Task: estimate the DFT (r2SCAN) result for zircon-type europium(III) vanadate.
Answer: mean Bader basin volume (Eu) 14.5 Å³, mean Bader basin volume (V) 7.5 Å³ and mean Bader basin volume (O) 15.4 Å³

Task: estimate the DFT (r2SCAN) result for beryllium (P63/mmc).
Answer: states at the Fermi level 0.056 per eV per atom